Task: estimate the r²SCAN+rVV10 result for melt-quenched amorphous (B0.5Y0.32Al0.18)2O3 (remark: a learned potential made the glass).
Answer: mass density 3.53 g/cm³

Task: estimate the r²SCAN+rVV10 result for amorphous Zr53La26Ti12Si9 oxide (remark: a learned potential made the glass).
Answer: mass density 5.32 g/cm³

Q: What does r²SCAN+rVV10 give for melt-quenched amorphous Hf-Ta-Al-Sc-O (cation ratio Hf:Ta:Al:Sc = 44:29:22:5) (remark: a learned potential made the glass)?
A: The mass density is 7.764 g/cm³, the elastic modulus (E) is 132.860 GPa, the ⟨CN_cation⟩ is 5.863, the average bond distance is 2.020 Å and the formation energy per atom is -3.402 eV atom⁻¹.

Q: What does LDA give for FePd2Be3 (P4/mmm)?
A: The ρ is 8.27 g/cm³, the energy relative to competing phases is 32 meV/atom and the DOS(EF) is 0.42 per eV per atom.